First-principles data

Task: estimate the r2SCAN+rVV10 shifted to the HSE06 gap result for Ce2Tl3NaS6 [C2/m].
Answer: refractive index at long wavelengths 2.76, electronic permittivity 7.61, refractive index at 589 nm 3.36, birefringence at long wavelengths 0.067, birefringence at 589 nm 0.042 and onset of direct absorption at 1 per μm 1.85 eV

Q: What does r2SCAN give for AlY2 [Pnma] (remark: metallic, and in good metals electrons carry most of the heat)?
A: The bulk over shear modulus is 1.84, the longitudinal sound speed is 4.80 km/s, the transverse sound speed is 2.69 km/s, the mean sound speed is 3.00 km/s, the Debye temperature is 298 K and the minimum lattice thermal conductivity is 0.63 W/(m K).

Task: estimate the r2SCAN result for AlCu4Zr [P6/mmm].
Answer: formation energy -0.17 eV/atom

Task: estimate the r2SCAN+SOC result for cubic strontium manganite.
Answer: orbital moments (spins along [111], Mn) -0.018 μB and orbital moments (spins along [1 −1 0], Mn) -0.018 μB

Q: What does r2SCAN give for Pt2DySi [Pnma]?
A: The reflectance (450 nm) is 48 %, the reflectance (550 nm) is 51 %, the reflectance (633 nm) is 51 % and the reflectance (650 nm) is 51 %.

Task: estimate the r2SCAN with HSE06 band edges result for a substitutional zirconium impurity at the scandium site in ScLu3O6 [R-3] (Wyckoff site 3b, x = 0, y = 0, z = 0.5, growth conditions minimizing the defect formation energy) (remark: further charges may be stable).
Answer: formation energy with Fermi level in mid gap -1.29 eV

Q: What does r2SCAN+rVV10 give for β-rhenium tetrachloride?
A: The elastic constant (C11) is 71.3 GPa, the elastic constant (C12) is 8.9 GPa, the elastic constant (C13) is 10.5 GPa, the elastic constant (C22) is 23.9 GPa, the elastic constant (C23) is 7.1 GPa and the elastic constant (C33) is 26.7 GPa.

Task: estimate the HSE06 result for an interstitial chlorine atom in Si–N glass (42.9 at.% Si and 57.1 at.% N) (site-to-site average) (remark: this method failed its lab check in oxides; a learned potential made the glass).
Answer: effective correlation energy U (charge 0) -0.01 eV

Q: What does PBEsol give for Tl2AsBi [I-42d]?
A: The volume is 34.9 Å³/atom.

Task: estimate the r2SCAN result for LaSiBO5 stillwellite [P31].
Answer: highest polar longitudinal frequency 1144 cm-1

Task: estimate the r2SCAN+rVV10 result for Fm-3m K2Se(110) on Ibam Ba2ZnBi2(011).
Answer: work of separation 0.51 J/m², shortest distance across 2.50 Å and interface dipole -1.41 eV

Q: What does r2SCAN with HSE06 band edges give for F on O's site in two-layer pseudowollastonite (CaSiO3) [C2/c] (site 8f at 0.23 0.4 0.39, in the growth that favours it most)?
A: The formation energy with Fermi level in mid gap is 0.12 eV.

Task: estimate the r2SCAN with HSE06 band edges result for a native oxygen interstitial in CdMgO2 [Cm].
Answer: unpaired electrons (charge +1) 1 and unpaired electrons (charge 0) 0.00

Task: estimate the MACE-MPA-0 (machine-learned potential) result for CdHgO2 [I-42d].
Answer: lowest optical phonon at the zone centre (negative if imaginary) 44.41 cm⁻¹

Q: What does r2SCAN+rVV10 give for C6H4BF3O2 (trifluorophenylboronic acid) [P-1]?
A: The energy above hull is 377 meV/atom, the cohesive energy is 5.22 eV/atom and the density is 1.83 g/cm³.

Q: What does r2SCAN+U give for MoY2O5 [Pnma]?
A: The mean on site force constant (Y) is 240 N/m, the mean on site force constant (Mo) is 432 N/m and the mean on site force constant (O) is 190 N/m.